Calculated properties

Crystal; Symmetry; Method; Remark; Result
Ta5V3W2Ru2; I4mm; r²SCAN+SOC; -; volume of the conventional unit cell (Z = 2) 375.9 Å³
thallium iridate pyrochlore; -; r2SCAN meta-GGA; -; unit cell volume (88 atoms) 1068 Å³
Ta4W; R-3m; HSE03; -; "cell volume (hexagonal axes) 263.8 Å³; number of formula units Z 3; volume per atom 17.59 Å³"
Co8Si3Ge; Pm; r2SCAN meta-GGA; doubtful; "volume of the unit cell 128.0 Å³; number of formula units Z 1"
La6AsP3Se2; C2; r²SCAN+SOC; -; "conventional cell volume 680.6 Å³; number of atoms in the cell 24"
1T-germanium diiodide; -; DFT-LDA; -; "unit cell volume 98.97 Å³; number of formula units Z 1"
9R Li; R-3m; r2SCAN meta-GGA; -; "cell volume (hexagonal axes) 188.9 Å³; number of atoms in the cell 9"
YSc2Rh; Pnma; r2SCAN meta-GGA; -; cell volume (Z = 4) 372.2 Å³
Mg4AsPN6; Cm; optPBE-vdW; -; "cell volume 281.4 Å³; number of formula units Z 2"
Si2GeC; P-4m2; GFN1-xTB (tight binding); -; "unit-cell volume 65.22 Å³; number of formula units Z 1; volume per atom 16.31 Å³"
AuBiOSe; R3m; DFT (PBE); -; "unit cell volume (hexagonal axes) 244.0 Å³; number of atoms in the cell 12"
rock-salt zirconium monocarbide; -; DFT (PBE); -; unit-cell volume (Z = 4) 104.7 Å³
V3Cr; Immm; r2SCAN meta-GGA; -; volume of the unit cell (8 atoms) 101.8 Å³
ordered SnHg2Se2.5Te0.5; P3m1; PET-OMAD-S (machine-learned potential); -; "unit cell volume 367.6 Å³; number of atoms in the cell 12; volume per atom 30.63 Å³"
EuAuIn4Ga; Pnma; PBE+U; -; "unit cell volume 708.1 Å³; number of atoms in the cell 28"
La8Ir24Al15Ge; Cmm2; r2SCAN meta-GGA; -; cell volume (Z = 2) 1682 Å³
Mg3Tl2Ga3; C2/m; MACE-MPA-0 (machine-learned potential); -; volume of the conventional unit cell (Z = 2) 360.2 Å³
In2B2PAs3; P-4m2; PET-OMAD-S (machine-learned potential); -; conventional cell volume (8 atoms) 156.0 Å³
CdHgZnSe3; Pmm2; Stillinger-Weber (force field); -; "unit cell volume 313.0 Å³; number of formula units Z 2"
yttrium tantalate; I4_1md; HSE06 hybrid DFT; -; "volume of the conventional unit cell 314.6 Å³; number of formula units Z 4; volume per atom 13.11 Å³"
Rb2Zn2H4ClF; I4/mmm; DFT-LDA; -; unit cell volume (20 atoms) 289.2 Å³
In3NbS4; I-43m; r2SCAN meta-GGA; -; cell volume V (Z = 2) 441.5 Å³
CoNi3H; Pm-3m; DFT (PBEsol); -; cell volume V (Z = 1) 43.95 Å³
NiAgCuAl; Pmmm; EAM (force field); doubtful: it relaxed to a cell whose proportions differ from the given one's by over 8%; "unit cell volume 58.28 Å³; number of formula units Z 1"
TaVS5; Cmmm; PET-MAD-S 1.6 (machine-learned potential); -; "volume of the unit cell 885.5 Å³; number of formula units Z 4"
LiPt3; Pm-3m; r2SCAN meta-GGA; -; "volume of the unit cell 57.07 Å³; number of atoms in the cell 4; volume per atom 14.27 Å³"
Heusler HfPd2Sn; Fm-3m; HSE06 hybrid DFT; -; "unit cell volume 282.3 Å³; number of formula units Z 4"
NaLiSiB3; P-3m1; r²SCAN+rVV10; -; volume of the conventional unit cell (Z = 2) 165.6 Å³
Sc2Ni6Si; C2/m; r2SCAN meta-GGA; -; unit cell volume (18 atoms) 230.9 Å³
defect chalcopyrite CdGa2Te4; I-4; DFT (PBEsol); -; "unit cell volume (Z = 2) 438.0 Å³; volume per atom 31.28 Å³"
Al4Pb; I4/m; r2SCAN meta-GGA; -; "volume of the unit cell (10 atoms) 195.7 Å³; volume per atom 19.57 Å³"
Sc2MnMoO6; R3; DFT (PBEsol); doubtful; cell volume (hexagonal axes, 30 atoms) 337.6 Å³